Calculated properties

| compound | symmetry | case | method | median mean free path Λ of thermal energy carriers [nm] | median group speed of heat-conducting phonon modes [km s⁻¹] | median lifetime of heat-carrying phonons [ps] |
|---|---|---|---|---|---|---|
| CoO6Pt2 | P-31m, no. 162 | at 600 kelvin | r²SCAN+U | 23 | 2.4 | 9.6 |
| As2BaGa2 | P21/c, no. 14 | at 300 kelvin | r²SCAN+rVV10 | 34 | 2.0 | 16 |